First-principles data

1. Bi2Se2S (space group Pnma): r²SCAN+rVV10 mass density 7.33 g/cm3, E_compound − E_competing phases 13 meV/atom, cohesion energy 3.15 eV per atom
2. Ge2Bi2Se5, 2D slab, both in-plane lattice constants changed by +1%: mTASK (remark: doubtful: the cell may not be fully relaxed) EA 4.28 eV
3. CsSc4O2N3 (space group P63/mmc): r²SCAN+rVV10 mass density 4.92 g/cm3, cohesion energy 6.27 eV per atom
4. Ba6RhSn2 (space group No. 14): r²SCAN formation energy relative to the convex hull 33 meV/atom, cohesion energy 3.24 eV per atom, mass density 4.77 g/cm3, formation energy with SOC -0.554 eV per atom
5. Br4I3Cl (space group No. 44): PET-OMAD-S+D3(BJ) (machine-learned potential) polycrystalline shear modulus in the Voigt-Reuss-Hill approximation 10.86 GPa, E_VRH 26.27 GPa, maximum zone-centre vibrational frequency of the computational cell 216.4 cm⁻¹, mixing enthalpy with respect to Cmcm BrCl and Cmcm BrI -8.421 meV/atom, νH 0.209
6. La(CO3)(OH) (space group P212121): r²SCAN first-neighbor distance r(H–O) 0.97 Å, first-neighbor distance r(C–O) 1.28 Å, first-neighbor distance r(La–O) 2.41 Å
7. KLi6IrO6 (space group No. 166): r²SCAN K RMS displacement per axis at 298 K 0.122 Å, Li RMS displacement per axis at 298 K 0.099 Å, Ir RMS displacement per axis at 298 K 0.058 Å, O RMS displacement per axis at 298 K 0.080 Å
8. CaSc2TiO6 (space group No. 146), valence-band holes: r²SCAN+SOC Seebeck coefficient (1e+18 cm⁻³ doping, 300 K) 740 μV/K, Seebeck coefficient (1e+19 cm⁻³ doping, 300 K) 542 μV/K, Seebeck coefficient (1e+20 cm⁻³ doping, 300 K) 346 μV/K, Seebeck coefficient (1e+21 cm⁻³ doping, 300 K) 162 μV/K
9. Ba4In3 (space group No. 148): r²SCAN stiffness coefficient c11 35.0 GPa, stiffness coefficient c12 18.5 GPa, stiffness coefficient c13 12.1 GPa, stiffness coefficient c33 41.9 GPa, stiffness coefficient c44 10.6 GPa, stiffness coefficient c14 -3.7 GPa
10. AlRuO3 (space group Pm-3m): r²SCAN (remark: doubtful: two programs disagree under PBEsol) absorption index k at 193 nm 1.771
11. Ba5LaO6 (space group No. 12): r²SCAN N(EF) 0.18 per eV per atom
12. rock-salt indium monoselenide (space group No. 225), scandium at the indium position, 6.25% Sc doping: r²SCAN a-axis length 5.868 Å, average distance from the dopant site to its 6 nearest neighbors 2.762 Å, change in average atomic volume 0.271 %
13. ilmenite NaBiO3 (space group R-3): HSE computed band-gap energy 2.79 eV; vs lab value: band gap 2.62 eV
14. SrIr2O6 (space group P-31m): r²SCAN basal-plane hole effective mass 2.8 m0, c-axis hole effective mass 9.8 m0
15. Ga2Se5 (space group No. 87): r²SCAN+rVV10 cell volume per atom 24.4 Å³ per atom
16. AuZnIn (space group No. 216): SCAN density of states within about 0.2 eV of the Fermi energy 0.324 states/eV per atom, average Fermi velocity 13.00 10⁵ m/s
17. TaB2 (space group I41/amd), B migration by the interstitial mechanism, path: the easiest: r²SCAN on a learned potential's paths migration barrier Em 0.30 eV
18. RbAgHfTe3 (space group No. 11): r²SCAN+rVV10 shear modulus of elasticity 13.8 GPa, E-modulus 35.5 GPa, ν 0.29, mass density 6.57 g/cm3, incompressibility K 25.4 GPa, A^U 3.5
19. IrBe (space group Pm-3m): r²SCAN current spin polarization P (majority minus minority) 0.00 %, min. plasma freq. over all directions 10.07 eV, ħω_p (largest principal component) 10.07 eV, resistivity–mean free path product 4.8 10⁻¹⁶ Ω m², ρ0λ along the optimal transport axis 4.8 10⁻¹⁶ Ω m², resistivity–mean free path product along the least favorable axis 4.8 10⁻¹⁶ Ω m²
20. Ta4FeRu3 (space group No. 139): r²SCAN+SOC spin magnetisation 0.23 T
21. Y5Ni2Al (space group I4/mcm): r²SCAN electric field gradient Vzz at Ni -4.25 ×10²¹ V/m², EFG asymmetry parameter η at the Ni site 0.03, absolute value of eQV_zz/h at the nickel nucleus 16.7 MHz, Ni NQR frequency ν_NQR (highest line) 8.33 MHz, electric field gradient Vzz at Al -0.97 ×10²¹ V/m², EFG asymmetry parameter η at the Al site 0.00
22. Na2Ni(C5O5)2·6H2O (space group No. 2): r²SCAN+U+rVV10 stiffness coefficient c11 24.2 GPa, stiffness coefficient c12 18.0 GPa, stiffness coefficient c13 16.7 GPa, stiffness coefficient c22 88.9 GPa, stiffness coefficient c23 31.6 GPa, stiffness coefficient c33 55.6 GPa
23. Mn5HgSe3Te3 (space group No. 156): SevenNet-l3i5 (machine-learned potential) cell volume per atom 29.8 Å³ per atom
24. CaMgSe2 (space group No. 123): r²SCAN heat of formation -1.82 eV per atom